According to MACE-MPA-0 (machine-learned potential), MnCo2In [Fm-3m] has a conventional cell volume of 218.4 Å³ and a number of atoms in the cell of 16.
According to WC, AgCu2Al [I4/mmm] has a conventional cell volume (Z = 2) of 108.1 Å³ and a volume per atom of 13.52 Å³.
According to DFT (r2SCAN), Sr2InTcO6 [P2_1/c] has a conventional cell volume of 262.4 Å³ and a number of atoms in the cell of 20.
At the rev-vdW-DF2 level, sodium silicide (NaSi) [P3m1] shows a conventional cell volume (4 atoms) of 103.9 Å³.
At the BEEF-vdW level, RbKBr2 [R-3m] shows a conventional cell volume (hexagonal axes, 12 atoms) of 498.9 Å³.
According to EAM (force field), FePdNiPt [P4/mmm] has a conventional cell volume (Z = 2) of 104.3 Å³.
At the HSE06+D3(BJ) level, TaMoS4 [P1] shows a conventional cell volume of 103.6 Å³, a number of formula units Z of 1 and a volume per atom of 17.26 Å³.
At the DFT (PBE) level, L10 AgAu [P4/mmm] shows a conventional cell volume (2 atoms) of 35.58 Å³.
At the hybrid DFT (HSE06) level, catangasite (Ca3Ga3TaSi2O14) [P321] shows a conventional cell volume (Z = 1) of 285.2 Å³.
At the DFT (PBEsol) level, MgPb2HgSe4 [I-42m] shows a conventional cell volume of 525.1 Å³ and a number of formula units Z of 2.
At the DFT (PBEsol) level, RbNa2AlH6 [R3] shows a conventional cell volume (hexagonal axes, 30 atoms) of 380.4 Å³.
At the vdW-DF-cx level, LiCdH2 [P4/mmm] shows a conventional cell volume (Z = 1) of 46.36 Å³ and a volume per atom of 11.59 Å³.
At the DFT (PBEsol) level, SrP [P-62m] shows a conventional cell volume (12 atoms) of 330.3 Å³.
At the WC level, Cd4SeTe3 [Cmmm] shows a conventional cell volume (16 atoms) of 418.2 Å³.
At the DFT (PBEsol) level, Li2ScTlS2Se2 [P1] shows a conventional cell volume of 195.6 Å³, a number of atoms in the cell of 8 and a volume per atom of 24.45 Å³.
At the DFT (r2SCAN) level, W2Co [Cmmm] shows a conventional cell volume of 168.0 Å³ and a number of formula units Z of 4.
According to DFT (PBE), KYAg8 [C2/m] has a conventional cell volume (20 atoms) of 456.3 Å³.
At the DFT (PBEsol) level, CuGe2P2 [I-4] shows a conventional cell volume (20 atoms) of 387.8 Å³.
According to r2SCAN+rVV10, RbPb2F5 [Immm] has a conventional cell volume (Z = 2) of 291.8 Å³.
According to DFT (PBEsol), RbCrS2 [R3m] has a conventional cell volume (hexagonal axes, Z = 3) of 249.1 Å³ and a volume per atom of 20.76 Å³.
According to hybrid DFT (HSE06), ScHfRuNi [F-43m] has a conventional cell volume of 259.1 Å³ and a number of atoms in the cell of 16.
According to vdW-DF3-opt2, La2Au6Si [P-3m1] has a conventional cell volume (9 atoms) of 190.9 Å³ and a volume per atom of 21.21 Å³.
At the DFT (PBEsol) level, Ga2CO [P3m1] shows a conventional cell volume of 49.32 Å³ and a number of formula units Z of 1.
At the MACE-MPA-0 (machine-learned potential) level, UCu2As2 [P-3m1] shows a conventional cell volume of 94.30 Å³ and a number of atoms in the cell of 5.
At the DFT (r2SCAN) level, BaHfSb2O8 [P-3m1] shows a conventional cell volume of 214.5 Å³ and a number of atoms in the cell of 12.
At the PET-OMat-S (machine-learned potential) level, Nb4Ag3AuIn4 [Imm2] shows a conventional cell volume of 462.5 Å³ and a number of atoms in the cell of 24.
At the DFT (r2SCAN) level, NaBa4Bi3O12 [Im-3m] shows a conventional cell volume of 627.2 Å³, a number of atoms in the cell of 40 and a volume per atom of 15.68 Å³.
According to DFT (r2SCAN), Ba6S5 [C2/m] has a conventional cell volume of 798.1 Å³ and a number of formula units Z of 2.
According to SevenNet-l3i5 (machine-learned potential), Ba2LaTaO6 [R-3] has a conventional cell volume (hexagonal axes, 30 atoms) of 497.9 Å³.
According to BLYP, Ba2NF [R-3m] has a conventional cell volume (hexagonal axes) of 292.5 Å³ and a number of atoms in the cell of 12.
At the r2SCAN+U level, SrFe2O4 [P21/m] shows a conventional cell volume (14 atoms) of 183.8 Å³.
According to DFT (r2SCAN), strontium magnesium fluoride (SrMgF4) [Cmc2_1] has a conventional cell volume of 317.3 Å³ and a number of formula units Z of 4.